With DFT (LDA), we obtain for BrCN in R3m a unit-cell volume (hexagonal axes) of 176.9 Å³, a number of formula units Z of 3 and a volume per atom of 19.65 Å³.
With DFT-r2SCAN, we obtain for YOsO4 in P21/c a unit-cell volume (24 atoms) of 291.4 Å³ and a volume per atom of 12.14 Å³.